We ran r2SCAN on BNaO$_{2}$ in #176 and found that its energy above competing phases is 66 meV/atom.

We ran r2SCAN on Fe$_{5}$Li$_{3}$O$_{12}$ in #146 and found that its energy above competing phases is 18 meV/atom.